cubic Ti6PtBi (Pm-3, cubic)
functional: r2SCAN
closest Ti–Ti contact distance: 2.44 angstrom
minimum Ti–Pt interatomic distance: 2.85 angstrom
minimum Ti–Bi interatomic distance: 2.91 angstrom

monoclinic Na2In2OSe3 (C2, monoclinic)
functional: HISS
softest optical mode frequency at q = 0 (negative if unstable): 63.45 cm^-1

V2Co2CuSb3 (P3m1), temperature: 300
functional: Boltzmann equation in PET-MAD, on a structure that the potential relaxed and DFT didn't
ratio of coherences' conductivity κ_C to total lattice thermal conductivity at room temperature (Boltzmann equation, machine-learned force field): 1.57 %
MLIP-BTE ratio of four-phonon to total scattering for heat-conducting modes at room temperature: 7.7 %
phonon MFP at 50% of cumulative κ_L at room temperature from the Boltzmann transport equation with an MLIP: 47.2 nm
300 K lattice thermal conductivity (LTC) along a from the Peierls–Boltzmann equation using a machine-learned potential: 6.41 W/(m·K)
phononic thermal conductivity κ_ph parallel to the crystallographic b axis at room temperature from the BTE with a machine learning potential (MLP): 6.41 W/(m·K)
κ_L along c at room temperature (MLIP-BTE): 4.13 W/(m·K)

In6SnCl8 (R-3), 119Sn Mössbauer spectrum
functional: r²SCAN+rVV10
Sn Mössbauer shift δ (w.r.t. CaSnO3 or SnO2): 4.33 mm/s
ΔE_Q(Sn): -0.07 mm/s
Sn-site V_zz: 0.90 ×10²¹ V/m²
tin electric field gradient (EFG) asymmetry parameter: 0.00

monoclinic InMoO4 (C2/c, monoclinic)
functional: r²SCAN+U
band-gap shift per unit pressure: -7.9 meV/GPa
calculated band gap volume deformation potential: 1.18 eV
calculated hydrostatic deformation potential of the lowest direct gap (dE/d ln V): -0.64 eV
volume dependence of the magnetic moment, ∂ln m/∂ln V: 0.23
K: 150 GPa

orthorhombic CaNi2Ge (Pmmn, orthorhombic)
functional: r2SCAN
Ca-site V_zz: -3.75 ×10²¹ V/m²
calcium electric field gradient (EFG) asymmetry parameter: 0.15
unsigned quadrupole coupling constant (QCC) of Ca: 3.70 MHz
maximum calcium nuclear quadrupole resonance (NQR) frequency: 0.790 MHz
Ni-site V_zz: 4.40 ×10²¹ V/m²
nickel electric field gradient (EFG) asymmetry parameter: 0.34

TmBi2O4Br (P4/mmm), electrons
functional: HSE06
Seebeck coefficient at 900 K and a carrier concentration of 1e+18 cm⁻³: -471 μV/K
Seebeck coefficient at 900 K and a carrier concentration of 1e+19 cm⁻³: -277 μV/K
Seebeck coefficient at 900 K and a carrier concentration of 1e+20 cm⁻³: -111 μV/K

monoclinic YSc2GaN4 (Pm, monoclinic)
functional: SevenNet-0 (machine-learned potential)
ΔE_f: -1.3 eV/atom